Calculations on MgGeSn2O6 in R3 with DFT (PBE) yield a volume of the unit cell (hexagonal axes) of 379.0 Å³, a number of formula units Z of 3 and a volume per atom of 12.63 Å³. With DFT (r2SCAN), we obtain for SnTa4O11 in P2/c a volume of the unit cell (32 atoms) of 401.0 Å³. Calculations on ZrPdAl2 in Cmcm with PET-OMat-S (machine-learned potential) yield a conventional cell volume of 276.9 Å³, a number of atoms in the cell of 16 and a volume per atom of 17.30 Å³. With DFT (PBEsol), we obtain for Y3PS2 in C2/c a unit-cell volume (24 atoms) of 502.2 Å³. With PET-OMAD-S+D3(BJ) (machine-learned potential), we obtain for Bi4Sb4Te3Se3 in Cm a volume of the conventional unit cell of 804.7 Å³, a number of atoms in the cell of 28 and a volume per atom of 28.74 Å³. Calculations on Ca2TiPbO6 in P4/mmm with DFT (r2SCAN) yield a unit cell volume (Z = 1) of 131.1 Å³. With r2SCAN+U, we obtain for BiFeIn2O6 in R3 a unit cell volume (hexagonal axes, Z = 3) of 388.5 Å³. Calculations on GaB3P4 in P-43m with MACE-MPA-0 (machine-learned potential) yield a unit cell volume of 107.7 Å³ and a number of formula units Z of 1. With r2SCAN+rVV10, we obtain for Ba4AsBr3 in Cmmm a cell volume V (Z = 2) of 577.4 Å³ and a volume per atom of 36.09 Å³. With DFT (r2SCAN), we obtain for ZrTaNb4N6 in C2/m a volume of the conventional unit cell of 263.5 Å³, a number of formula units Z of 2 and a volume per atom of 10.98 Å³. Calculations on In3AlN2As2 in C2 with DFT (PBEsol) yield a cell volume of 309.3 Å³ and a number of formula units Z of 2. With DFT (PBE), we obtain for PbCaTiSnO6 in I-4 a unit-cell volume (Z = 2) of 254.6 Å³. With PET-OMat-S (machine-learned potential), we obtain for AuSi2Sb2 in C2/c (remark: doubtful: it relaxed to a cell whose proportions differ from the given one's by over 8%) a unit-cell volume of 489.2 Å³, a number of formula units Z of 4 and a volume per atom of 24.46 Å³. Calculations on ZnO in R3m with PET-OMat-S (machine-learned potential) yield a conventional cell volume (hexagonal axes) of 223.3 Å³ and a number of atoms in the cell of 18. With DFT (r2SCAN), we obtain for Ti3SnH in Pm-3m a cell volume of 72.07 Å³ and a number of atoms in the cell of 5. With DFT (PBEsol), we obtain for In2CO in P-6m2 a volume of the unit cell (Z = 1) of 61.36 Å³ and a volume per atom of 15.34 Å³.